Calculated properties

crystal & space group & functional & remark & result \\
\hline
Cu2ZrTeSeS & C2/m & r²SCAN & - & unit cell volume 557.0 Å³; number of atoms in the cell 24; volume per atom 23.21 Å³ \\
bcc Fe & Im-3m & r²SCAN & - & volume of the conventional unit cell 23.49 Å³; number of atoms in the cell 2; volume per atom 11.74 Å³ \\
Sc5GaN6 & C2/m & PET-OMat-S (machine-learned potential) & - & conventional cell volume 270.8 Å³; number of formula units Z 2 \\
ordered MgSi0.75Ge0.25P0.5As1.5 & P1 & PET-OMAD-S (machine-learned potential) & - & unit cell volume (16 atoms) 367.2 Å³ \\
SnGeSeTe & Pm & rev-vdW-DF2 & - & conventional cell volume 221.0 Å³; number of formula units Z 2; volume per atom 27.62 Å³ \\
MgTiF6 & C2/m & SevenNet-0 (machine-learned potential) & - & cell volume V 235.0 Å³; number of formula units Z 2 \\
B2NP & R3m & SevenNet-0 (machine-learned potential) & - & unit-cell volume (hexagonal axes, Z = 3) 104.8 Å³ \\
ScHfGa4 & F-43m & PBEsol & - & unit cell volume 397.7 Å³; number of atoms in the cell 24 \\
RuCuAl & F-43m & PET-OMAD-S (machine-learned potential) & - & unit-cell volume (12 atoms) 176.1 Å³ \\
SiTe & Cmc2_1 & SCAN+rVV10 & - & volume of the unit cell (8 atoms) 228.4 Å³ \\
Rb3LuF6 & C2/m & r²SCAN & - & unit cell volume 410.4 Å³; number of atoms in the cell 20 \\
NaInW2O8 & I-4 & r²SCAN & - & volume of the unit cell 287.0 Å³; number of formula units Z 2; volume per atom 11.96 Å³ \\
Sr2AgAl3 & Cm & r²SCAN & - & unit cell volume (12 atoms) 303.4 Å³; volume per atom 25.28 Å³ \\
Li2HgCl4 & I-42m & r2SCAN+rVV10 & - & unit cell volume (14 atoms) 331.2 Å³ \\
MgAg2MoSe4 & I-4 & HSE12s & not the ground state & volume of the conventional unit cell (16 atoms) 426.1 Å³ \\
Zn4NiSe5 & P1 & r²SCAN & - & cell volume 223.1 Å³; number of atoms in the cell 10 \\
Ti2FeCo3GaGe & Cmme & r²SCAN & - & unit-cell volume (Z = 4) 392.0 Å³; volume per atom 12.25 Å³ \\
Ti4MoC4 & I4/m & PBEsol & - & unit cell volume 196.2 Å³; number of formula units Z 2 \\
Ti2NiSi6 & I4/mmm & PBEsol & - & cell volume (Z = 2) 269.3 Å³; volume per atom 14.96 Å³ \\
BaMgAlSn2 & I-4m2 & MS2 & - & cell volume V 279.1 Å³; number of atoms in the cell 10 \\
As6S5 & P1 & r2SCAN+rVV10 & - & unit cell volume (33 atoms) 845.1 Å³ \\
Cu3MoTe4 & P-43m & r2SCAN+rVV10 & - & volume of the conventional unit cell 202.4 Å³; number of formula units Z 1 \\
VOF & R-3 & LDA & - & volume of the conventional unit cell (hexagonal axes) 552.2 Å³; number of atoms in the cell 54; volume per atom 10.23 Å³ \\
Nb4Ru & R-3m & r²SCAN & - & unit cell volume (hexagonal axes, 15 atoms) 254.6 Å³; volume per atom 16.97 Å³ \\